DFT results

r²SCAN run on Ba2NiN2 (space group I4/mmm) finished: molar heat capacity at constant volume at 50 K = 40.5 J/(mol K), molar heat capacity at constant volume at 100 K = 74.5 J/(mol K), molar heat capacity at constant volume at 200 K = 99.0 J/(mol K), molar heat capacity at constant volume at 298 K = 109.0 J/(mol K), molar heat capacity at constant volume at 600 K = 119.5 J/(mol K), molar heat capacity at constant volume at 1000 K = 123.0 J/(mol K)
r²SCAN run on GdRh3 (space group P6_3/mmc) finished: energy above the hull (EAH) = 0.0 meV per atom, E_coh = 5.65 eV atom⁻¹, electronic density of states at the Fermi level N(E_F) = 0.83 per eV per atom, γ_band = 7.84 mJ/(mol K²), theoretical density = 11.21 g/cc
PBEsol+DMFT run on Ta2CoRu5 (space group I4/mmm), at a pressure of 6 GPa finished: γ_el = 26.320 mJ/(mol K²)
r²SCAN run on Mn2RuAl (space group F-43m) finished: energy above the hull (EAH) = 17 meV per atom, E_coh = 4.47 eV atom⁻¹, electronic density of states at the Fermi level N(E_F) = 0.34 per eV per atom, γ_band = 3.16 mJ/(mol K²), theoretical density = 7.12 g/cc
r²SCAN run on MnNiRhSn (space group I-4m2) finished: energy above the hull (EAH) = 37 meV per atom, E_coh = 4.53 eV atom⁻¹, electronic density of states at the Fermi level N(E_F) = 0.36 per eV per atom, γ_band = 3.44 mJ/(mol K²), theoretical density = 9.54 g/cc, heat of formation with spin-orbit effects included = -0.386 eV atom⁻¹
PBEsol+DMFT run on PdPt2F9 (space group P321) finished: γ_el = 32.65 mJ/(mol K²)
r²SCAN run on Hf3Ni2Pd2P4 (space group Pm) finished: energy above the hull (EAH) = 34 meV per atom, E_coh = 5.58 eV atom⁻¹, electronic density of states at the Fermi level N(E_F) = 0.14 per eV per atom, γ_band = 3.5 mJ/(mol K²), theoretical density = 9.64 g/cc, heat of formation with spin-orbit effects included = -1.019 eV atom⁻¹
harmonic phonons in HSE06 (as a correction to r²SCAN's) run on Ta2Os4ZnSn (space group P4/mmm), element: Sn finished: ω_upper/ω_lower of the lowest phonon gap (HSE06, 1 if none) = 1, E_ZPE from HSE06 phonons = 29.7 meV per atom, vibrational contribution to the entropy at T = 298 K at the HSE06 level = 265.6 J/(mol K), HSE06 harmonic constant-volume heat capacity C_V at 298 K = 189.6 J/(mol K), average vibrational frequency of Sn (HSE06) = 186 cm⁻¹, HSE06-calculated mean force constant of the tin sublattice = 260 N/m
r²SCAN run on Ca2Co5C4 (space group Fmmm) finished: energy above the hull (EAH) = 175 meV per atom, E_coh = 5.25 eV atom⁻¹, electronic density of states at the Fermi level N(E_F) = 0.41 per eV per atom, γ_band = 10.6 mJ/(mol K²), theoretical density = 5.99 g/cc
PBEsol+DMFT run on MgVCo4Ga2 (space group P4/mmm), on the lattice of MgVRh4Ga2 finished: γ_el = 47.712 mJ/(mol K²)
r²SCAN run on Mg6IrPd5 (space group Cmmm) finished: energy above the hull (EAH) = 0.0 meV per atom, E_coh = 3.83 eV atom⁻¹, electronic density of states at the Fermi level N(E_F) = 0.30 per eV per atom, γ_band = 8.4 mJ/(mol K²), theoretical density = 7.79 g/cc, heat of formation with spin-orbit effects included = -0.663 eV atom⁻¹
r²SCAN run on ZrCoGa2 (space group I4mm) finished: energy above the hull (EAH) = 0.0 meV per atom, E_coh = 4.54 eV atom⁻¹, electronic density of states at the Fermi level N(E_F) = 0.47 per eV per atom, γ_band = 4.40 mJ/(mol K²), theoretical density = 7.94 g/cc
r²SCAN run on SrMg3Ag9 (space group C2/m) finished: energy above the hull (EAH) = 63 meV per atom, E_coh = 2.64 eV atom⁻¹, electronic density of states at the Fermi level N(E_F) = 0.32 per eV per atom, γ_band = 9.8 mJ/(mol K²), theoretical density = 7.35 g/cc
r²SCAN run on Mg3Cu4Al7 (space group C2/m) finished: energy above the hull (EAH) = 73 meV per atom, E_coh = 3.41 eV atom⁻¹, electronic density of states at the Fermi level N(E_F) = 0.26 per eV per atom, γ_band = 8.7 mJ/(mol K²), theoretical density = 3.81 g/cc
PBEsol+DMFT run on CuPdNi2 (space group P2/m) finished: γ_el = 69.16 mJ/(mol K²)
PBEsol+DMFT run on Ni5GeS2 (space group I4/mmm), atomically thin sheet, layer number N = 1 finished: γ_el = 17.680 mJ/(mol K²)